BiCoO6Sb (space group P42nm) (300 K) was studied in r2SCAN+U, where its lattice thermal conductivity κ_L equals 14 W/m-K, its κ_lat without phonon-isotope scattering equals 14 W/m-K, its polycrystalline lattice thermal conductivity (100 nm grain size) equals 7.8 W/m-K, its phononic thermal diffusivity equals 5.3 mm²/s, its constant-volume volumetric heat capacity ρc_v equals 2.65 MJ/(m³ K) and its anharmonic linewidth/frequency (heat-capacity-weighted, %) equals 1.1.
CsNdTe2 (space group R-3m) (300 K) was studied in r2SCAN+rVV10, where its κ_ph ∥ a equals 2.1 W/m-K, its phonon thermal conductivity along b equals 2.1 W/m-K and its c-axis lattice thermal conductivity equals 1.8 W/m-K.
YCuO3 (space group Pbcm) (at 300 K) was studied in r2SCAN meta-GGA, where its κ_ph ∥ a equals 8.7 W/m-K, its phonon thermal conductivity along b equals 8.2 W/m-K and its c-axis lattice thermal conductivity equals 14 W/m-K.
Ge2HoIr (space group Immm) (600 K) was studied in r2SCAN meta-GGA (remark: metallic, and in good metals electrons carry most of the heat; the lattice part leaves out scattering by electrons, so may be too high), where its κ_ph ∥ a equals 2.5 W/m-K, its phonon thermal conductivity along b equals 2.6 W/m-K and its c-axis lattice thermal conductivity equals 1.6 W/m-K.
Within r2SCAN meta-GGA, BiClO2Sr (space group Cmcm) (600 K) is found to have a κ_ph ∥ a of 1.6 W/m-K, a phonon thermal conductivity along b of 0.52 W/m-K and a c-axis lattice thermal conductivity of 2.5 W/m-K.
Ag2MgSnTe4 (space group I-4) (at 300 K) was studied in r2SCAN+rVV10, where its κ_ph ∥ a equals 1.1 W/m-K, its phonon thermal conductivity along b equals 1.1 W/m-K and its c-axis lattice thermal conductivity equals 1.0 W/m-K.
Within r2SCAN meta-GGA, O6PdV2 (space group C2/c) (600 K) is found to have a lattice thermal conductivity κ_L of 2.1 W/m-K, a κ_lat without phonon-isotope scattering of 2.1 W/m-K, a polycrystalline lattice thermal conductivity (100 nm grain size) of 2.0 W/m-K, a phononic thermal diffusivity of 0.78 mm²/s, a constant-volume volumetric heat capacity ρc_v of 2.69 MJ/(m³ K) and an anharmonic linewidth/frequency (heat-capacity-weighted, %) of 6.5.
Within r2SCAN+U, rhombohedral F3Fe (300 K) is found to have a κ_ph ∥ a of 5.6 W/m-K, a phonon thermal conductivity along b of 5.6 W/m-K and a c-axis lattice thermal conductivity of 8.3 W/m-K.
CuGa5S8 (space group P-42m) (at 300 K) was studied in r2SCAN meta-GGA, where its lattice thermal conductivity κ_L equals 9.6 W/m-K, its κ_lat without phonon-isotope scattering equals 9.7 W/m-K, its polycrystalline lattice thermal conductivity (100 nm grain size) equals 4.3 W/m-K, its phononic thermal diffusivity equals 5.4 mm²/s, its constant-volume volumetric heat capacity ρc_v equals 1.79 MJ/(m³ K) and its anharmonic linewidth/frequency (heat-capacity-weighted, %) equals 1.0.
BaVO2(PO4) (space group P21/c) (at 600 K) was studied in r2SCAN meta-GGA, where its κ_ph ∥ a equals 0.86 W/m-K, its phonon thermal conductivity along b equals 1.2 W/m-K and its c-axis lattice thermal conductivity equals 1.3 W/m-K.
Within r2SCAN+rVV10, NaAcPo2 (space group R-3m) (at 300 K) is found to have a lattice thermal conductivity κ_L of 1.3 W/m-K, a κ_lat without phonon-isotope scattering of 1.3 W/m-K, a polycrystalline lattice thermal conductivity (100 nm grain size) of 1.1 W/m-K, a phononic thermal diffusivity of 1.3 mm²/s, a constant-volume volumetric heat capacity ρc_v of 1.06 MJ/(m³ K) and an anharmonic linewidth/frequency (heat-capacity-weighted, %) of 3.8.
YbAl2S4 (space group Cccm) (at 600 K) was studied in r2SCAN meta-GGA, where its κ_ph ∥ a equals 3.0 W/m-K, its phonon thermal conductivity along b equals 0.83 W/m-K and its c-axis lattice thermal conductivity equals 0.83 W/m-K.
Ba3Se2Te (space group P-3m1) (600 K) was studied in r2SCAN+rVV10, where its lattice thermal conductivity κ_L equals 2.4 W/m-K, its κ_lat without phonon-isotope scattering equals 2.4 W/m-K, its polycrystalline lattice thermal conductivity (100 nm grain size) equals 2.0 W/m-K, its phononic thermal diffusivity equals 2.2 mm²/s, its constant-volume volumetric heat capacity ρc_v equals 1.08 MJ/(m³ K) and its anharmonic linewidth/frequency (heat-capacity-weighted, %) equals 2.8.
Within r2SCAN meta-GGA, Ba2YAlO5 (space group P21/c) (at 300 K) is found to have a lattice thermal conductivity κ_L of 1.9 W/m-K, a κ_lat without phonon-isotope scattering of 1.9 W/m-K, a polycrystalline lattice thermal conductivity (100 nm grain size) of 1.6 W/m-K, a phononic thermal diffusivity of 0.93 mm²/s, a constant-volume volumetric heat capacity ρc_v of 2.09 MJ/(m³ K) and an anharmonic linewidth/frequency (heat-capacity-weighted, %) of 3.5.
Within r2SCAN meta-GGA, Ba2O3Sr (space group Fddd) (300 K) is found to have a κ_ph ∥ a of 2.3 W/m-K, a phonon thermal conductivity along b of 2.4 W/m-K and a c-axis lattice thermal conductivity of 2.2 W/m-K.
Within r2SCAN meta-GGA, Y2ZnS4 (space group Pnma) (at 300 K) is found to have a lattice thermal conductivity κ_L of 4.5 W/m-K, a κ_lat without phonon-isotope scattering of 4.5 W/m-K, a polycrystalline lattice thermal conductivity (100 nm grain size) of 2.4 W/m-K, a phononic thermal diffusivity of 2.8 mm²/s, a constant-volume volumetric heat capacity ρc_v of 1.58 MJ/(m³ K) and an anharmonic linewidth/frequency (heat-capacity-weighted, %) of 1.9.
Within r2SCAN+rVV10, Janus SnSeS (space group P3m1) (at 600 K) is found to have a lattice thermal conductivity κ_L of 4.1 W/m-K, a κ_lat without phonon-isotope scattering of 4.1 W/m-K, a polycrystalline lattice thermal conductivity (100 nm grain size) of 2.8 W/m-K, a phononic thermal diffusivity of 2.5 mm²/s, a constant-volume volumetric heat capacity ρc_v of 1.65 MJ/(m³ K) and an anharmonic linewidth/frequency (heat-capacity-weighted, %) of 4.7.
Within r2SCAN meta-GGA, Mg2SSe2Zn (space group Cmc21) (600 K) is found to have a κ_ph ∥ a of 4.4 W/m-K, a phonon thermal conductivity along b of 4.8 W/m-K and a c-axis lattice thermal conductivity of 5.0 W/m-K.
Within r2SCAN+rVV10, MoS2SeTeW (space group P3m1) (300 K) (remark: metallic, and in good metals electrons carry most of the heat; the lattice part leaves out scattering by electrons, so may be too high) is found to have a κ_ph ∥ a of 64 W/m-K, a phonon thermal conductivity along b of 64 W/m-K and a c-axis lattice thermal conductivity of 0.74 W/m-K.
Within r2SCAN meta-GGA, M-type LuO4Ta (space group C2/c) (600 K) is found to have a κ_ph ∥ a of 3.6 W/m-K, a phonon thermal conductivity along b of 2.4 W/m-K and a c-axis lattice thermal conductivity of 3.5 W/m-K.
Within r2SCAN meta-GGA, InLa3S6 (space group P21212) (600 K) is found to have a κ_ph ∥ a of 0.82 W/m-K, a phonon thermal conductivity along b of 0.73 W/m-K and a c-axis lattice thermal conductivity of 1.3 W/m-K.
Within r2SCAN meta-GGA, Mg3MnS4 (space group P2/c) (at 300 K) is found to have a lattice thermal conductivity κ_L of 5.4 W/m-K, a κ_lat without phonon-isotope scattering of 5.4 W/m-K, a polycrystalline lattice thermal conductivity (100 nm grain size) of 3.4 W/m-K, a phononic thermal diffusivity of 2.5 mm²/s, a constant-volume volumetric heat capacity ρc_v of 2.14 MJ/(m³ K) and an anharmonic linewidth/frequency (heat-capacity-weighted, %) of 2.3.
Within r2SCAN meta-GGA, B2GeMgO6 (space group R-3) (300 K) is found to have a κ_ph ∥ a of 22 W/m-K, a phonon thermal conductivity along b of 22 W/m-K and a c-axis lattice thermal conductivity of 13 W/m-K.
F6SiZn (space group R-3) (300 K) was studied in r2SCAN meta-GGA, where its lattice thermal conductivity κ_L equals 4.9 W/m-K, its κ_lat without phonon-isotope scattering equals 5.0 W/m-K, its polycrystalline lattice thermal conductivity (100 nm grain size) equals 3.7 W/m-K, its phononic thermal diffusivity equals 1.7 mm²/s, its constant-volume volumetric heat capacity ρc_v equals 2.84 MJ/(m³ K) and its anharmonic linewidth/frequency (heat-capacity-weighted, %) equals 2.7.